Computed values

r2SCAN + spin-orbit coupling gives V2CrMn in #123 a spin magnetization of 0.15 T. DFT-r2SCAN gives Zn3TeSe2 in #44 a density ρ of 5.42 g/cm3, an energy above the lowest-energy combination of other phases of 16 meV per atom and an E_coh of 2.70 eV per atom. r2SCAN with HSE06 band edges gives an O vacancy defect (VO) in ordered W0.5Mo0.5O3 in #38 (4e site at (0.5, 0.24, 0.34), most favorable growth conditions for the defect) (remark: further charges may be stable) a defect formation energy at the valence band maximum (q = +2) of -3.28 eV. DFT-r2SCAN gives CaRhPtGa2 in P4/nmm (remark: metallic, and in good metals electrons carry most of the heat) a ratio of bulk to shear moduli (K/G) of 3.99, a compressional wave velocity of 4.23 km s⁻¹, a shear wave velocity of 1.83 km s⁻¹, an average elastic wave velocity v_m of 2.07 km s⁻¹, a T_Debye of 233 K and a minimal lattice thermal conductivity (k_min) of 0.63 W/mK. DFT-HSE06 gives K2HgSiSSe3 in Cm a calculated electronic band gap of 1.55 eV. r2SCAN+rVV10 predicts that C10H24AlN3 in #2 has an electron band mass of 1.60 m0. DFT-HSE06 predicts that Y6MnSn2 in #189 (remark: doubtful: it includes the strain energy of another functional's geometry) has a formation energy per atom of -0.52 eV per atom. DFT-r2SCAN predicts that Ca2HfO4 in #55 (T = 300 K) has a percentage ratio of third-order to harmonic forces under classical thermal sampling of 16, a four-phonon percentage of the total scattering rate of heat-carrying phonons of 6 and a wave-like tunneling share of κ_L in percent of 4. DFT-r2SCAN gives Li11Ti5O16 in #2 a V/N of 8.8 Å3/atom. r2SCAN+rVV10 predicts that C5H9NOS in #14 has an electron band mass of 3.30 m0. DFT-r2SCAN predicts that Zn4MnS5 in Cm has a magnetic transition temperature (MFA) of 234 K and a Curie–Weiss temperature of -237 K. DFT-r2SCAN gives ordered TiW0.5Mo0.5C2(11-20) in #160 (7.6-Å-thick slab) a specific surface energy of 2.99 J/m^2. DFT-r2SCAN gives Fe2PdSe4 in C2/m an average volume of iron atoms by Bader partitioning of 10.9 Å³, an average volume of palladium atoms by Bader partitioning of 16.4 Å³ and an average volume of selenium atoms by Bader partitioning of 23.8 Å³. DFT-r2SCAN predicts that Sc4CuAg3 in P4/mmm has an elastic stiffness C11 of 123 GPa, an elastic stiffness C12 of 71.8 GPa, an elastic stiffness C13 of 75.5 GPa, an elastic stiffness C33 of 122 GPa, an elastic stiffness C44 of 49.4 GPa and an elastic stiffness C66 of 44.6 GPa. r2SCAN+rVV10 predicts that amorphous Sn62Zn24Hf14 oxide (remark: a learned potential made the glass) has a harmonic vibrational heat capacity per unit mass at 100 K of 0.159 J/g·K, a harmonic vibrational heat capacity per unit mass at 150 K of 0.234 J/g·K, a harmonic vibrational heat capacity per unit mass at 200 K of 0.293 J/g·K, a harmonic vibrational heat capacity per unit mass at 250 K of 0.337 J/g·K, a harmonic vibrational heat capacity per unit mass at 300 K of 0.369 J/g·K and a harmonic vibrational heat capacity per unit mass at 400 K of 0.410 J/g·K. DFT-r2SCAN gives Ag3Zn2Al3 in #2 (remark: metallic, and in good metals electrons carry most of the heat) a ratio of bulk to shear moduli (K/G) of 3.26, a compressional wave velocity of 4.40 km s⁻¹, a shear wave velocity of 2.06 km s⁻¹, an average elastic wave velocity v_m of 2.31 km s⁻¹, a T_Debye of 274 K and a minimal lattice thermal conductivity (k_min) of 0.75 W/mK. DFT-r2SCAN predicts that Ca2SnSe2S in #44 (+1.5% (001) biaxial strain) has a longest center-to-vertex distance in the Sn coordination polyhedron of 3.036 Å and an ε_⊥ (normal to the (001) plane) of -0.958 %. DFT-r2SCAN gives BeLi2Cl4 in #121 a static dielectric constant ε_0 of 4.4. DFT-r2SCAN predicts that Y2Mg2Cu in Ibam has an elastic stiffness C11 of 94.0 GPa, an elastic stiffness C12 of 32.0 GPa, an elastic stiffness C13 of 23.6 GPa, an elastic stiffness C22 of 105 GPa, an elastic stiffness C23 of 28.2 GPa and an elastic stiffness C33 of 71.2 GPa. DFT-r2SCAN predicts that LaCo4Ge6 in I-42m has an Im ε_inter at ħω = 0.5 eV of 32, an Im ε_inter at ħω = 0.75 eV of 17, an Im ε_inter at ħω = 1 eV of 9.8, an Im ε_inter at ħω = 1.25 eV of 11, an Im ε_inter at ħω = 1.5 eV of 16 and an Im ε_inter at ħω = 2 eV of 27. r2SCAN+rVV10 predicts that Ni5GeTe2 in I4/mmm has a shear elastic modulus of 38.6 GPa, a Young modulus of 93.4 GPa, a Poisson's ratio ν of 0.21, a density ρ of 8.10 g/cm3, a bulk modulus of 49.5 GPa and an A^U of 0.87. DFT-PBEsol gives Au2InSn2 in #194 a formation energy per atom of -0.21 eV per atom. r2SCAN+rVV10 gives Ca(N3)2·2H2O in #14 an energy above the convex hull of 239 meV per atom, an E_coh of 4.19 eV per atom and a density ρ of 2.08 g/cm3. DFT-r2SCAN gives Rh3PdB2 in Pm a compression modulus of 233 GPa.